We ran DD-RSH-CAM on an oxygen-site vacancy in H-type lanthanum pyrosilicate (P-1, triclinic) (site 2i at 0.06 0.98 0.15) (remark: further charges may be stable) and found that its emission linewidth at 300 K for electron capture by the +2 charge state is 0.95 eV.